## AcMgPuO6 [P312]
r2SCAN+U results
cell volume (9 atoms): 135.3 Å³

## orthorhombic BaI2 [Pnma]
PBEsol results
cell volume: 485.6 Å³
number of atoms in the cell: 12

## Ca5Ir3S12 [P-62m]
r2SCAN+D3(BJ)-ATM results
volume of the conventional unit cell (Z = 1): 399.1 Å³
volume per atom: 19.95 Å³

## SrSb [P-6m2]
r²SCAN results
cell volume (Z = 2): 150.4 Å³